First-principles data

formula & symmetry & system & theory & result \\
\hline
Be$_{3}$Se$_{4}$Zn & P$\bar{4}$3m, cubic & (310) surface plane, terminated by Be (out of Be$_{2}$Se$_{2}$) over Se (out of ZnBeSe$_{2}$), Be$_{2}$Se (out of Be$_{2}$Se$_{2}$), BeSe$_{2}$ (out of ZnBeSe$_{2}$) and Be$_{2}$Se$_{2}$, from the bulk band edges & HSE06 & valence band maximum below the vacuum level 6.51 eV \\
Fe$_{4}$PdPt$_{5}$ & P4/mmm, tetragonal & - & r2SCAN & abs(m$_{spin}$) on Fe (SOC) 3.30 μB \\